First-principles data

tetragonal RbAlTe2 [I4/mcm, no. 140] was studied in r2SCAN+rVV10, where its V/N equals 33.7 Å³/atom.
orthorhombic Na2VO(SO4)2 [P212121, no. 19] was studied in r2SCAN+U, where its V/N equals 12.8 Å³/atom.
Within DFT-LDA, Al4N3P [P3m1] is found to have a V/N of 12.3 Å³/atom.
hexagonal Ru9Pt [P-6m2, no. 187] was studied in r2SCAN meta-GGA, where its V/N equals 13.7 Å³/atom.